Q: What does DFT (r2SCAN) give for Ba2Ta2O7 (space group Cmcm) (evaluated at temperature T = 600 K)?
A: The median mean free path Λ of thermal energy carriers is 2.9 nm, the median vg of heat-carrying phonons is 2.6 km/s and the median τ of heat-carrying phonons is 1.4 ps.

Q: What does r2SCAN+rVV10 give for KCeSiS4 (space group P2_1) (evaluated at temperature T = 300 K)?
A: The median mean free path Λ of thermal energy carriers is 15 nm, the median vg of heat-carrying phonons is 2.0 km/s and the median τ of heat-carrying phonons is 6.3 ps.

Q: What does r2SCAN+U give for MgNi2O4 (space group I4_1/amd) (evaluated at temperature T = 300 K)?
A: The median mean free path Λ of thermal energy carriers is 78 nm, the median vg of heat-carrying phonons is 4.0 km/s and the median τ of heat-carrying phonons is 17 ps.

Q: What does DFT (r2SCAN) give for V3Rh (space group Pm-3n) (evaluated at temperature T = 300 K)?
A: The median mean free path Λ of thermal energy carriers is 62 nm, the median vg of heat-carrying phonons is 2.5 km/s and the median τ of heat-carrying phonons is 29 ps.

Q: What does DFT (r2SCAN) give for MgAl10O16 (space group R3m) (evaluated at temperature T = 300 K)?
A: The median mean free path Λ of thermal energy carriers is 100 nm, the median vg of heat-carrying phonons is 5.8 km/s and the median τ of heat-carrying phonons is 14 ps.

Q: What does r2SCAN+rVV10 give for ordered Ba0.5Sr0.25Ca0.25Se (space group P2/m) (evaluated at temperature T = 600 K)?
A: The median mean free path Λ of thermal energy carriers is 18 nm, the median vg of heat-carrying phonons is 2.0 km/s and the median τ of heat-carrying phonons is 8.6 ps.

Task: estimate the r2SCAN+rVV10 result for PrTeCl (space group P4/nmm) (evaluated at temperature T = 300 K).
Answer: median mean free path Λ of thermal energy carriers 14 nm, median vg of heat-carrying phonons 2.2 km/s and median τ of heat-carrying phonons 7.4 ps

Q: What does DFT (r2SCAN) give for ordered BeGeAs1.5P0.5 (space group C2) (evaluated at temperature T = 600 K)?
A: The median mean free path Λ of thermal energy carriers is 130 nm, the median vg of heat-carrying phonons is 3.0 km/s and the median τ of heat-carrying phonons is 38 ps.